Simulation summary

| Crystal | Space group | Theory | Remark | Result | expt. |
|---|---|---|---|---|---|
| tetragonal Rb₂Cd₂F₄BrCl | I4mm | r2SCAN+D4 | doubtful | hole mass (harmonic mean over directions) 3.203 m_e | - |
| orthorhombic Cs₄BaSr₃As₂Sb₂ | Fmm2 | r2SCAN | doubtful | hole mass (harmonic mean over directions) 1.306 m_e | - |
| tetragonal CuScTe₂ | P4̄m2 | LDA | - | hole mass (harmonic mean over directions) 0.557 m_e | - |
| Zn6S2Te3Se | P1 | LDA | - | hole mass (harmonic mean over directions) 0.261 m_e | - |
| GaCuS2 | R-3m | r2SCAN | - | hole mass (harmonic mean over directions) 0.634 m_e | GaCuS2 (chalcopyrite, I-42d): hole mass = 0.69 m_e |
| tetragonal SnC₅Si₂ | I4̄ | GFN1-xTB (tight binding) | - | hole mass (harmonic mean over directions) 0.773 m_e; shear modulus (Hill average) 148.7 GPa; Young's modulus (Hill average) 370.1 GPa; elastic constant C11 372.9 GPa; elastic constant C12 178.3 GPa | - |
| orthorhombic AlGaS₃ | Pmm2 | r2SCAN | - | hole mass (harmonic mean over directions) 1.063 m_e | - |
| tetragonal BaInAlO₄ | I4mm | PBEsol | - | hole mass (harmonic mean over directions) 1.561 m_e | - |
| monoclinic ordered Sr₀.₂Ba₀.₈O | C2/m | PBEsol | doubtful | hole mass (harmonic mean over directions) 1.429 m_e | - |
| tetragonal K₂MgGeO₄ | I4̄ | PBEsol | - | hole mass (harmonic mean over directions) 3.675 m_e; shear modulus (Hill average) 24.87 GPa; Young's modulus (Hill average) 65.16 GPa; elastic constant C11 127.6 GPa; elastic constant C12 31.41 GPa | - |
| rhombohedral CO₁₄ | R3̄m | r2SCAN+D3(BJ) | doubtful | hole mass (harmonic mean over directions) 7.713 m_e | - |
| Hf3ZrCl8 | Cm | LDA | doubtful | hole mass (harmonic mean over directions) 0.566 m_e | - |
| CsTlIn2Cl4 | P2/m | vdW-DF2 | doubtful | hole mass (harmonic mean over directions) 1.454 m_e | - |
| trigonal TeP₂O₆F₂ | P3̄ | mTASK | - | hole mass (harmonic mean over directions) 2.808 m_e | - |
| monoclinic Bi₄Te₄SeS | P2/m | r2SCAN+rVV10 | - | hole mass (harmonic mean over directions) 0.189 m_e | - |
| rhombohedral LiYTe₂ | R3̄m | PBEsol | - | hole mass (harmonic mean over directions) 0.465 m_e; shear modulus (Hill average) 22.45 GPa; Young's modulus (Hill average) 56.00 GPa; elastic constant C11 74.91 GPa; elastic constant C12 20.90 GPa | - |